DFT results

At the r2SCAN level, PdCu6Zn [P-6m2] shows a distance to the convex hull of 76 meV atom⁻¹, an atomisation energy per atom of 3.69 eV atom⁻¹, an electronic density of states at the Fermi level N(EF) of 0.31 per eV per atom, a band-structure Sommerfeld coefficient γ_band of 5.92 mJ/(mol K²) and a theoretical density of 9.43 g/cm3.

According to r2SCAN, Fe1 Mg1 Sn2 [#63] has a distance to the convex hull of 205 meV atom⁻¹, an atomisation energy per atom of 3.12 eV atom⁻¹, an electronic density of states at the Fermi level N(EF) of 0.48 per eV per atom, a band-structure Sommerfeld coefficient γ_band of 4.56 mJ/(mol K²), a theoretical density of 6.56 g/cm3 and a formation energy with SOC of 0.109 eV atom⁻¹.

According to r2SCAN, Al4 Sr3 Zn4 [#217] has a distance to the convex hull of 64 meV atom⁻¹, an atomisation energy per atom of 2.57 eV atom⁻¹, an electronic density of states at the Fermi level N(EF) of 0.40 per eV per atom, a band-structure Sommerfeld coefficient γ_band of 10.2 mJ/(mol K²) and a theoretical density of 4.13 g/cm3.

At the r²SCAN+rVV10 level, In1 Sb1 Te4 [#12] shows a distance to the convex hull of 89 meV atom⁻¹, an atomisation energy per atom of 2.72 eV atom⁻¹, an electronic density of states at the Fermi level N(EF) of 0.45 per eV per atom, a band-structure Sommerfeld coefficient γ_band of 6.30 mJ/(mol K²), a theoretical density of 6.65 g/cm3 and a formation energy with SOC of -0.146 eV atom⁻¹.

At the r2SCAN level, Ce2PuHf3N6 [C2/m] shows a distance to the convex hull of 11 meV atom⁻¹, an atomisation energy per atom of 6.77 eV atom⁻¹, an electronic density of states at the Fermi level N(EF) of 0.58 per eV per atom, a band-structure Sommerfeld coefficient γ_band of 16.6 mJ/(mol K²), a theoretical density of 11.75 g/cm3 and a formation energy with SOC of -1.855 eV atom⁻¹.

According to r2SCAN, Sc2FeInC [P4/mmm] has a distance to the convex hull of 50 meV atom⁻¹, an atomisation energy per atom of 5.04 eV atom⁻¹, an electronic density of states at the Fermi level N(EF) of 0.38 per eV per atom, a band-structure Sommerfeld coefficient γ_band of 4.55 mJ/(mol K²) and a theoretical density of 5.54 g/cm3.

At the r2SCAN level, Pd12Ag3Sb [P4/mmm] shows a distance to the convex hull of 27 meV atom⁻¹, an atomisation energy per atom of 3.89 eV atom⁻¹, an electronic density of states at the Fermi level N(EF) of 0.97 per eV per atom, a band-structure Sommerfeld coefficient γ_band of 36.6 mJ/(mol K²), a theoretical density of 11.44 g/cm3 and a formation energy with SOC of -0.120 eV atom⁻¹.

At the r2SCAN level, Ba4 Co1 Ni3 S8 [#38] shows a distance to the convex hull of 29 meV atom⁻¹, an atomisation energy per atom of 4.59 eV atom⁻¹, an electronic density of states at the Fermi level N(EF) of 0.31 per eV per atom, a band-structure Sommerfeld coefficient γ_band of 11.7 mJ/(mol K²) and a theoretical density of 4.78 g/cm3.